mercury tantalum sulfide (HgTaS2) [P63/mmc], wavelength: 633, thickness: 200 by PBEsol, from the optical spectrum => free-carrier plasma frequency ωp 4.07 eV
wurtzite BN, (10-10) plane strained biaxially by -1.2% by PBE => strain energy 6.177 meV per atom, mean in-plane normal stress in the tension-positive convention -12.78 GPa
sodium indium tantalum sulfide (NaInTa2S4) [R-3m] by r2SCAN+rVV10 => flat-surface solar absorptance 62 %, localised surface plasmon Q factor (−ε1/ε2) for 633 nm light 0.00, reflectivity at 633 nm 31 %, visible light transmission (VLT) at 10 nm film thickness 49 %, reflectance difference between polarizations at 633 nm 6 points, intermediate principal plasma energy normalized to the largest 1
CsNO2 [Cm] by r2SCAN+rVV10 => net magnetic moment μ 0.00 μB per atom
iron cobalt nickel germanide (FeCo3Ni3Ge) [P4mm] by PBEsol => heat of formation -0.12 eV per atom
sodium titanium oxide (NaTi2O3) [P-3m1] by r2SCAN => atomic volume 10.4 Å³ per atom
BaAgTeF [P4/nmm] by HSE03 => theoretical band gap Eg 2.45 eV
3R-ZnIn2S4 by HSE06 => theoretical lowest direct bandgap 1.04 eV; vs experimental value: band gap = 2.86 eV (300 K, direct, allowed, optical)
NaIn [Fd-3m], -1.2% biaxial strain in the (001) plane by r2SCAN => lowest ω_opt(Γ) (< 0 if imaginary) 105.6 cm^-1, phonon-limited basal-plane resistivity at 300 K 28.23 uOhm cm, phonon resistivity ρph parallel to c at T = 300 K 25.52 uOhm cm, electron-phonon coupling strength λ 0.211, electron mean free path (EMFP) at 300 K 19.51 nm
Rb3KCl4 [Pm-3m] by PBEsol => heat of formation -1.97 eV per atom
MgAgAs-type HfNiSn, biaxially strained by +3.6% in the (001) plane, cell otherwise fixed by PET-OMAD-S (machine-learned potential) => strain energy 42.05 meV per atom, mean in-plane normal stress in the tension-positive convention 9.404 GPa
yttrium niobium rhenium nitride (Y2NbReN6) [Pc] by DD-r2SCANH with spin-orbit coupling => theoretical band gap Eg 1.83 eV
RuSbS [P21/c] by r2SCAN => electronic dielectric constant 18.30, frequency of the lowest-lying optic mode at the zone centre 109 cm^-1, top of the phonon spectrum at Γ with the LO–TO correction applied 411 cm^-1, mean wavenumber of the polar vibrational modes 208 cm^-1
CrSiO5 [Cmc21], (010) facet, spin polarisation off by r2SCAN+rVV10 => surface formation energy 0.18 J/m²
ZrWAlC [P63mc] by MACE-MPA-0 (machine-learned potential) => heat of formation -0.39 eV per atom
ordered Hg0.5Cd0.5SiAs2 [I-4] by HSE06 => theoretical lowest direct bandgap 0.97 eV, theoretical band gap with SOC 0.91 eV, theoretical density 5.79 g/cc, E_hull (compound itself excluded from the hull) 10 meV per atom